Calculated properties

Within r²SCAN, SrCuN (Pnma) is found to have an average LO phonon energy of 35 meV.
Within r²SCAN, Ga₂MgSiN₄ (I4̄2m) is found to have an average LO phonon energy of 96 meV.
In₄Sc₂O₉ (P3̄c1) was studied in r²SCAN, where its average LO phonon energy equals 74 meV.
rock-salt SrTe (Fm-3m) was studied in r²SCAN+rVV10 and r²SCAN, where its average LO phonon energy equals 21 meV.
MoO3-II (P21/m) was studied in r²SCAN+rVV10 and r²SCAN, where its average LO phonon energy equals 83 meV.
Within r²SCAN, ScCaS₂F (P4/nmm) is found to have an average LO phonon energy of 43 meV.
Within r²SCAN+rVV10 and r²SCAN, Hf₂Ba₃S₇ (I4/mmm) is found to have an average LO phonon energy of 34 meV.